{"formula": "Al5Cu5Ca2", "sg": "Pmmm, #47", "xc": "r²SCAN", "electron–phonon coupling constant λ": 0.33, "partial λ of the lowest three phonon branches relative to λ_tot [%]": 15, "Tc [K]": 0.00, "Tc^aniso [K]": 0.00, "electronic specific heat coefficient γ including electron-phonon enhancement [mJ/(K² mol of formula units)]": 14, "N_↑(EF) + N_↓(EF) [per eV per atom]": 0.38}
{"formula": "C5A3 (pentacalcium trialuminate)", "xc": "r²SCAN", "dominant Raman mode frequency [cm^-1]": 603, "integrated intensity of the strongest Raman line as a percentage of the total": 17, "Raman efficiency of the strongest peak [×10⁻⁹ per cm per sr]": 13, "spectrally integrated Raman efficiency (all bands) [×10⁻⁹ per cm per sr]": 77, "mean ε∞": 2.92}
{"formula": "Pt2Hf2Sr", "sg": "I4/mmm, #139", "xc": "r²SCAN", "plasma frequency ωp [eV]": 3.36, "rms band velocity at the Fermi level [×10⁵ m/s]": 4.27, "ρλ [×10⁻¹⁶ Ω m²]": 20.1, "ωp,min [eV]": 2.99, "ωp,max [eV]": 3.53, "electrical resistivity times electron mean free path (ρ·λ) for transport along the best axis [×10⁻¹⁶ Ω m²]": 18.6}
{"formula": "Ga3Al2N4P", "sg": "Cm", "xc": "r²SCAN", "ΔHf [eV/atom]": -0.8}
{"formula": "Sn4InCo", "sg": "C2/c, #15", "xc": "r²SCAN", "net magnetic moment μ [μ_B/atom]": 0.1}
{"formula": "FeNbP(100) surface", "sg": "Pnma, #62", "case": "terminated by Nb over Nb", "xc": "r²SCAN", "E_vac − EF [eV]": 3.9}
{"formula": "bis(hydrazine)manganese(II) chloride", "sg": "C2/m, #12", "xc": "r2SCAN+rVV10", "ΔHf [eV/atom]": -0.5}
{"formula": "LiNa3TeO5", "sg": "P-1, #2", "xc": "r²SCAN", "energy above hull (E_hull) [meV per atom]": 0.0, "cohesive energy (E_coh) [eV/atom]": 3.88, "theoretical density [g/cc]": 4.03, "formation energy E_f calculated with spin–orbit coupling (SOC) [eV/atom]": -1.749}